Computed values

At the r2SCAN + spin-orbit coupling level, positive charge carriers (holes) in zirconium fluoride (space group P2$_1$/c) (remark: The holes are so heavy that they may hop rather than move in bands, which the calculation assumes) shows a Seebeck coefficient at 300 K and a carrier concentration of 1e+18 cm⁻³ of 839 μV/K, a Seebeck coefficient at 300 K and a carrier concentration of 1e+19 cm⁻³ of 641 μV/K, a Seebeck coefficient at 300 K and a carrier concentration of 1e+20 cm⁻³ of 442 μV/K and a Seebeck coefficient at 300 K and a carrier concentration of 1e+21 cm⁻³ of 243 μV/K.

At the r2SCAN + spin-orbit coupling level, negative charge carriers (e⁻) in Y(SeO$_4$)F (space group C2/m) shows a Seebeck coefficient at 300 K and a carrier concentration of 1e+18 cm⁻³ of -508 μV/K, a Seebeck coefficient at 300 K and a carrier concentration of 1e+19 cm⁻³ of -314 μV/K, a Seebeck coefficient at 300 K and a carrier concentration of 1e+20 cm⁻³ of -155 μV/K and a Seebeck coefficient at 300 K and a carrier concentration of 1e+21 cm⁻³ of -71 μV/K.

According to r2SCAN + spin-orbit coupling, positive charge carriers (holes) in Sr$_2$LuNbO$_6$ (space group P2$_1$/c) has a Seebeck coefficient at 300 K and a carrier concentration of 1e+18 cm⁻³ of 719 μV/K, a Seebeck coefficient at 300 K and a carrier concentration of 1e+19 cm⁻³ of 522 μV/K, a Seebeck coefficient at 300 K and a carrier concentration of 1e+20 cm⁻³ of 330 μV/K and a Seebeck coefficient at 300 K and a carrier concentration of 1e+21 cm⁻³ of 163 μV/K.

According to HSE06 + spin-orbit coupling, positive charge carriers (holes) in LiBr·H$_2$O (space group Cmcm) has a Seebeck coefficient at 300 K and a carrier concentration of 1e+18 cm⁻³ of 701 μV/K, a Seebeck coefficient at 300 K and a carrier concentration of 1e+19 cm⁻³ of 503 μV/K, a Seebeck coefficient at 300 K and a carrier concentration of 1e+20 cm⁻³ of 308 μV/K and a Seebeck coefficient at 300 K and a carrier concentration of 1e+21 cm⁻³ of 137 μV/K.

At the r2SCAN + spin-orbit coupling level, positive charge carriers (holes) in monoclinic copper germanium sulfide (space group Cc) (remark: The undoped crystal's own electrons and holes change the coefficient by 10 μV/K or more up to 10¹⁹ per cm³ at 600 K and up to 10¹⁹ at 900 K, and the second set's often at heavier doping and lower temperature too. Those values, of which some even have their sign reversed, hang on the gap, and on giving electrons and holes the same relaxation time. r2SCAN usually makes a gap too narrow. HSE06 gives these bands a gap of 1.20 eV) shows a Seebeck coefficient at 300 K and a carrier concentration of 1e+18 cm⁻³ of 559 μV/K, a Seebeck coefficient at 300 K and a carrier concentration of 1e+19 cm⁻³ of 363 μV/K, a Seebeck coefficient at 300 K and a carrier concentration of 1e+20 cm⁻³ of 188 μV/K and a Seebeck coefficient at 300 K and a carrier concentration of 1e+21 cm⁻³ of 74 μV/K.

According to HSE06 + spin-orbit coupling, negative charge carriers (e⁻) in Ca$_3$In$_2$P$_4$ (space group Pnnm) has a Seebeck coefficient at 300 K and a carrier concentration of 1e+18 cm⁻³ of -465 μV/K, a Seebeck coefficient at 300 K and a carrier concentration of 1e+19 cm⁻³ of -274 μV/K, a Seebeck coefficient at 300 K and a carrier concentration of 1e+20 cm⁻³ of -115 μV/K and a Seebeck coefficient at 300 K and a carrier concentration of 1e+21 cm⁻³ of -19 μV/K.

At the r2SCAN + spin-orbit coupling level, positive charge carriers (holes) in baryte (barium sulfate) (remark: The holes are so heavy that they may hop rather than move in bands, which the calculation assumes) shows a Seebeck coefficient at 300 K and a carrier concentration of 1e+18 cm⁻³ of 773 μV/K, a Seebeck coefficient at 300 K and a carrier concentration of 1e+19 cm⁻³ of 575 μV/K, a Seebeck coefficient at 300 K and a carrier concentration of 1e+20 cm⁻³ of 378 μV/K and a Seebeck coefficient at 300 K and a carrier concentration of 1e+21 cm⁻³ of 189 μV/K.

At the HSE06 + spin-orbit coupling level, holes in LaPdBi (space group F-43m) shows a Seebeck coefficient at 300 K and a carrier concentration of 1e+18 cm⁻³ of 331 μV/K, a Seebeck coefficient at 300 K and a carrier concentration of 1e+19 cm⁻³ of 174 μV/K and a Seebeck coefficient at 300 K and a carrier concentration of 1e+20 cm⁻³ of 53 μV/K.

According to HSE06 + spin-orbit coupling, positive charge carriers (holes) in ordered In$_{0.2}$Al$_{0.8}$Sb (space group Imm2) has a Seebeck coefficient at 300 K and a carrier concentration of 1e+18 cm⁻³ of 389 μV/K, a Seebeck coefficient at 300 K and a carrier concentration of 1e+19 cm⁻³ of 214 μV/K, a Seebeck coefficient at 300 K and a carrier concentration of 1e+20 cm⁻³ of 90 μV/K and a Seebeck coefficient at 300 K and a carrier concentration of 1e+21 cm⁻³ of 22 μV/K.

According to r2SCAN + spin-orbit coupling, electrons in PbMgF6 (space group R-3) has a Seebeck coefficient at 300 K and a carrier concentration of 1e+18 cm⁻³ of -471 μV/K, a Seebeck coefficient at 300 K and a carrier concentration of 1e+19 cm⁻³ of -276 μV/K, a Seebeck coefficient at 300 K and a carrier concentration of 1e+20 cm⁻³ of -109 μV/K and a Seebeck coefficient at 300 K and a carrier concentration of 1e+21 cm⁻³ of -27 μV/K.

According to HSE06 + spin-orbit coupling, positive charge carriers (holes) in Heusler Ru$_2$VGa has a Seebeck coefficient at 300 K and a carrier concentration of 1e+18 cm⁻³ of -28 μV/K, a Seebeck coefficient at 300 K and a carrier concentration of 1e+19 cm⁻³ of 4 μV/K, a Seebeck coefficient at 300 K and a carrier concentration of 1e+20 cm⁻³ of 79 μV/K and a Seebeck coefficient at 300 K and a carrier concentration of 1e+21 cm⁻³ of 25 μV/K.

According to HSE06 + spin-orbit coupling, electrons in BaSrAs6 (space group Cm) has a Seebeck coefficient at 300 K and a carrier concentration of 1e+18 cm⁻³ of 23 μV/K, a Seebeck coefficient at 300 K and a carrier concentration of 1e+19 cm⁻³ of -156 μV/K, a Seebeck coefficient at 300 K and a carrier concentration of 1e+20 cm⁻³ of -95 μV/K and a Seebeck coefficient at 300 K and a carrier concentration of 1e+21 cm⁻³ of -36 μV/K.

According to HSE06 + spin-orbit coupling, holes in ZnGaAlTe2Se2 (space group P1) has a Seebeck coefficient at 300 K and a carrier concentration of 1e+18 cm⁻³ of 443 μV/K, a Seebeck coefficient at 300 K and a carrier concentration of 1e+19 cm⁻³ of 253 μV/K, a Seebeck coefficient at 300 K and a carrier concentration of 1e+20 cm⁻³ of 105 μV/K and a Seebeck coefficient at 300 K and a carrier concentration of 1e+21 cm⁻³ of 49 μV/K.

At the r2SCAN + spin-orbit coupling level, negative charge carriers (e⁻) in NaSmS$_2$ (space group R$\bar{3}$m) shows a Seebeck coefficient at 300 K and a carrier concentration of 1e+18 cm⁻³ of -531 μV/K, a Seebeck coefficient at 300 K and a carrier concentration of 1e+19 cm⁻³ of -335 μV/K, a Seebeck coefficient at 300 K and a carrier concentration of 1e+20 cm⁻³ of -153 μV/K and a Seebeck coefficient at 300 K and a carrier concentration of 1e+21 cm⁻³ of -42 μV/K.

At the r2SCAN + spin-orbit coupling level, positive charge carriers (holes) in Cu$_2$ZnSiTe$_2$Se$_2$ (space group Fmm2) (remark: The undoped crystal's own electrons and holes change the coefficient by 10 μV/K or more up to 10¹⁹ per cm³ at 600 K and up to 10¹⁹ at 900 K, and the second set's often at heavier doping and lower temperature too. Those values, of which some even have their sign reversed, hang on the gap, and on giving electrons and holes the same relaxation time. r2SCAN usually makes a gap too narrow. HSE06 gives these bands a gap of 0.85 eV) shows a Seebeck coefficient at 300 K and a carrier concentration of 1e+18 cm⁻³ of 414 μV/K, a Seebeck coefficient at 300 K and a carrier concentration of 1e+19 cm⁻³ of 233 μV/K, a Seebeck coefficient at 300 K and a carrier concentration of 1e+20 cm⁻³ of 112 μV/K and a Seebeck coefficient at 300 K and a carrier concentration of 1e+21 cm⁻³ of 61 μV/K.

According to HSE06 + spin-orbit coupling, electrons in AlAsS3 (space group C2/m) has a Seebeck coefficient at 300 K and a carrier concentration of 1e+18 cm⁻³ of -546 μV/K, a Seebeck coefficient at 300 K and a carrier concentration of 1e+19 cm⁻³ of -350 μV/K, a Seebeck coefficient at 300 K and a carrier concentration of 1e+20 cm⁻³ of -169 μV/K and a Seebeck coefficient at 300 K and a carrier concentration of 1e+21 cm⁻³ of -37 μV/K.